Calculated properties

r2SCAN gives Si_i in Ga1 La2 Ni1 [P21/m, #11] (remark: with one Ni atom pushed out of its site, with the framework broken) a binding energy of one added Si atom of 0.45 eV.
r2SCAN gives F7 Gd2 Rb1 [Cmmm, #65] a mean spins with what they induce (Gd) of 7 μB.